Simulation summary

formula; symmetry; method; resistivity times mean free path along worst axis [×10⁻¹⁶ Ω m²]
ScZrCoGe₂; C2/m, monoclinic; r2SCAN; 43.4